Formula; Symmetry; Method; Result
hexagonal MnFe; P-6m2, no. 187; DFT (r2SCAN); volume of the unit cell (Z = 1) 20.24 Å³
monoclinic NiMnO3; P2_1/m, no. 11; r²SCAN+rVV10; volume of the unit cell (10 atoms) 101.9 Å³
orthorhombic Al3B5As8; Pmm2, no. 25; rev-vdW-DF2; "volume of the unit cell (16 atoms) 337.7 Å³; volume per atom 21.11 Å³"
monoclinic ScBiS3; P2_1/m, no. 11; PET-OMat-S (machine-learned potential); "volume of the unit cell 260.1 Å³; number of formula units Z 2"
orthorhombic strontium tin oxide; Pnma, no. 62; hybrid DFT (HSE06); "volume of the unit cell 263.8 Å³; number of formula units Z 4"
orthorhombic iron disulphide; -; PET-OMAD-S (machine-learned potential); "volume of the unit cell 77.98 Å³; number of atoms in the cell 6; volume per atom 13.00 Å³"
CaLa8Ir4; C2/m; DFT (r2SCAN); "volume of the unit cell (26 atoms) 915.2 Å³; volume per atom 35.20 Å³"
trigonal NbZr2O6; P-3m1, no. 164; DFT (PBE); "volume of the unit cell 98.28 Å³; number of formula units Z 1; volume per atom 10.92 Å³"
AlRuVO5; P2/c; r²SCAN+U; "volume of the unit cell (64 atoms) 609.3 Å³; volume per atom 9.520 Å³"
ZrGeSi4N8; I-4; GFN1-xTB (tight binding); "volume of the unit cell 314.0 Å³; number of atoms in the cell 28; volume per atom 11.22 Å³"
hexagonal CoRuAs; P-62m, no. 189; DFT (r2SCAN); "volume of the unit cell (Z = 3) 116.5 Å³; volume per atom 12.94 Å³"
hexagonal CoPd; P-6m2, no. 187; SevenNet-0 (machine-learned potential); "volume of the unit cell 27.03 Å³; number of formula units Z 1"
SrCrF4; I4/mcm; r²SCAN+rVV10; "volume of the unit cell 346.3 Å³; number of formula units Z 4; volume per atom 14.43 Å³"
Ta3Nb3In2; I4mm; HISS; "volume of the unit cell 297.1 Å³; number of formula units Z 2; volume per atom 18.57 Å³"
trigonal HfZr4Se10; P-3m1, no. 164; r²SCAN+rVV10; "volume of the unit cell 383.0 Å³; number of atoms in the cell 15"
orthorhombic LiLa7Fe6C14; Amm2, no. 38; DFT (r2SCAN); "volume of the unit cell 805.3 Å³; number of formula units Z 2; volume per atom 14.38 Å³"
orthorhombic SrYAuSTe2; Cmcm, no. 63; PET-OMAD-S+D3(BJ) (machine-learned potential); "volume of the unit cell 599.8 Å³; number of atoms in the cell 24"
monoclinic HfSnS2Se2; C2/m, no. 12; vdW-DF3-opt2; "volume of the unit cell 291.0 Å³; number of formula units Z 2; volume per atom 24.25 Å³"
orthorhombic barium dibromide; Pnma, no. 62; revTPSS; "volume of the unit cell (Z = 4) 410.8 Å³; volume per atom 34.23 Å³"
YNiGe3; Cmmm; RPBE; "volume of the unit cell 375.6 Å³; number of atoms in the cell 20"
KInGa2; Fm-3m; MACE-MPA-0 (machine-learned potential); "volume of the unit cell 402.4 Å³; number of formula units Z 4"
rhombohedral GeBiGaS4; R3m, no. 160; rev-vdW-DF2; volume of the unit cell (hexagonal axes, Z = 3) 458.7 Å³
tetragonal Zr2Ag; I4/mmm, no. 139; DFT (PBE); "volume of the unit cell (Z = 2) 128.9 Å³; volume per atom 21.48 Å³"
trigonal GeAlSbSe; P3m1, no. 156; SevenNet-l3i5+D3(BJ) (machine-learned potential); volume of the unit cell (Z = 1) 108.7 Å³